Simulation summary

At the DFT (PBEsol) level, Nb2ZrTiO8 (Pmm2) shows a cell volume (12 atoms) of 124.0 Å³.